Simulation summary

| crystal | space group | method | remark | result |
|---|---|---|---|---|
| Cs2TiOF4 | Pna21 | r2SCAN+rVV10 | - | unit cell volume (32 atoms) 593.6 Å³ |
| BeZnSnPbAs4 | I-4 | HSE12 | - | unit cell volume (Z = 2) 386.4 Å³; volume per atom 24.15 Å³ |
| AgTe2O5 | C2/c | r2SCAN+D3(BJ) | - | unit cell volume 476.7 Å³; number of formula units Z 4 |
| Sr20Au7InO32 | I-42m | r2SCANh | - | unit cell volume 1804 Å³; number of atoms in the cell 120 |
| D019 Mg3Al | - | revPBE+D3(BJ) | - | unit cell volume (8 atoms) 155.2 Å³; volume per atom 19.40 Å³ |
| Sc2Ti2S7 | C2/m | LDA+U | - | unit cell volume 500.8 Å³; number of atoms in the cell 22; volume per atom 22.77 Å³ |
| TiNb3Zn | P4mm | r²SCAN | - | unit cell volume 170.3 Å³; number of atoms in the cell 10 |
| CaBr2 | Pa-3 | r2SCAN+rVV10 | - | unit cell volume 361.3 Å³; number of formula units Z 4; volume per atom 30.11 Å³ |
| Ag2CdSiTeSe3 | Cm | HSE | - | unit cell volume 436.6 Å³; number of atoms in the cell 16 |
| HfNiGe | F-43m | r²SCAN | - | unit cell volume (12 atoms) 197.0 Å³; volume per atom 16.42 Å³ |
| BaLaYSiO3N2 | Fmmm | r²SCAN | - | unit cell volume 1027 Å³; number of atoms in the cell 72 |
| SnSi2Ge3 | P3m1 | GGA-PBEsol | - | unit cell volume 141.3 Å³; number of formula units Z 1 |
| wurtzite CdTe | P6_3mc | GGA-PBE | - | unit cell volume 145.1 Å³; number of formula units Z 2 |
| TaAg | Cmmm | r²SCAN | - | unit cell volume 70.08 Å³; number of formula units Z 2 |
| Ag40ZrSi7O32 | Cm | r2SCANh | - | unit cell volume (Z = 2) 2282 Å³ |
| AuGaOS | P3m1 | GGA-PBE | - | unit cell volume 69.72 Å³; number of formula units Z 1 |
| ScTi2Nb3Mo3Ga3 | Cmm2 | MS-PBEl | - | unit cell volume (24 atoms) 397.1 Å³ |
| CaMoO3 | Cmcm | PET-OMat-S (machine-learned potential) | doubtful: it relaxed to a cell whose proportions differ from the given one's by over 8% | unit cell volume 244.4 Å³; number of formula units Z 4 |
| InGa2AlO6 | R3 | PBE+D3(BJ) | - | unit cell volume (hexagonal axes) 309.3 Å³; number of formula units Z 3 |
| RhAs | P63/mmc | r²SCAN | - | unit cell volume 64.52 Å³; number of atoms in the cell 4 |
| HgZn2Se3 | Cc | PET-OMat-S (machine-learned potential) | - | unit cell volume (Z = 4) 618.7 Å³; volume per atom 25.78 Å³ |
| Cs3CrO4Cl | I4/mcm | r²SCAN | - | unit cell volume 952.9 Å³; number of formula units Z 4 |
| Cs2La3Bi3F20 | Fmm2 | HSE | - | unit cell volume 1866 Å³; number of atoms in the cell 112 |
| t-ZrO2 | - | PET-OMat-S (machine-learned potential) | - | unit cell volume 69.35 Å³; number of formula units Z 2 |